{"formula": "Sr3Rh4Ge4", "sg": "No. 217", "xc": "DFT-r2SCAN", "closest Rh–Ge contact distance [Å]": 2.41, "closest Sr–Ge contact distance [Å]": 3.16}
{"formula": "disodium tetrahydrogen orthotellurate (Na2H4TeO6)", "sg": "No. 15", "xc": "r²SCAN+rVV10", "closest H–O contact distance [Å]": 0.99, "closest Te–O contact distance [Å]": 1.87, "closest Na–O contact distance [Å]": 2.37}
{"formula": "PdAuSn4", "sg": "No. 14", "xc": "DFT-r2SCAN", "closest Pd–Sn contact distance [Å]": 2.69, "closest Au–Sn contact distance [Å]": 2.74}
{"formula": "Y6RhZn", "sg": "No. 139", "xc": "DFT-r2SCAN", "closest Y–Rh contact distance [Å]": 3.01, "closest Y–Zn contact distance [Å]": 3.01, "closest Y–Y contact distance [Å]": 3.36}
{"formula": "Na6NiO4", "sg": "No. 9", "xc": "r²SCAN+U", "closest Ni–O contact distance [Å]": 1.97, "closest Na–O contact distance [Å]": 2.28}
{"formula": "Ca5Pt4Ag", "sg": "No. 123", "xc": "DFT-r2SCAN", "closest Ca–Pt contact distance [Å]": 2.97, "closest Ca–Ag contact distance [Å]": 3.20}
{"formula": "Rb2KMnF6", "sg": "No. 87", "xc": "r²SCAN+U", "closest Mn–F contact distance [Å]": 1.87, "closest K–F contact distance [Å]": 2.54, "closest Rb–F contact distance [Å]": 2.90}
{"formula": "AgV2O6H", "sg": "C2/c", "xc": "DFT-r2SCAN", "closest O–H contact distance [Å]": 1.20, "closest V–O contact distance [Å]": 1.62, "closest Ag–O contact distance [Å]": 2.24}
{"formula": "CsBaPS4", "sg": "No. 62", "xc": "r²SCAN+rVV10", "closest P–S contact distance [Å]": 2.04, "closest Ba–S contact distance [Å]": 3.15, "closest Cs–S contact distance [Å]": 3.50}
{"formula": "samarium oxysulfide (Sm2O2S)", "sg": "No. 164", "xc": "DFT-r2SCAN", "closest Sm–O contact distance [Å]": 2.33, "closest Sm–S contact distance [Å]": 2.94}
{"formula": "Ta3VW4", "sg": "P4/mmm", "xc": "DFT-r2SCAN", "closest V–W contact distance [Å]": 2.70, "closest Ta–W contact distance [Å]": 2.78}
{"formula": "VFe3Co", "sg": "P21/m", "xc": "DFT-r2SCAN", "closest Fe–Co contact distance [Å]": 2.44, "closest V–Fe contact distance [Å]": 2.48, "closest Fe–Fe contact distance [Å]": 2.49}
{"formula": "AgIn5Te8", "sg": "No. 5", "xc": "r²SCAN+rVV10", "closest In–Te contact distance [Å]": 2.76, "closest Ag–Te contact distance [Å]": 2.77}
{"formula": "SrMgCd2F8", "sg": "P2/m", "xc": "DFT-r2SCAN", "closest Mg–F contact distance [Å]": 2.00, "closest Cd–F contact distance [Å]": 2.20, "closest Sr–F contact distance [Å]": 2.36}
{"formula": "Ti2Fe5AlB2", "sg": "No. 127", "xc": "DFT-r2SCAN", "closest Fe–B contact distance [Å]": 2.06, "closest Ti–B contact distance [Å]": 2.42, "closest Fe–Al contact distance [Å]": 2.46}
{"formula": "CaIrCuGe2", "sg": "No. 119", "xc": "DFT-r2SCAN", "closest Cu–Ge contact distance [Å]": 2.45, "closest Ir–Ge contact distance [Å]": 2.45, "closest Ca–Ge contact distance [Å]": 3.19}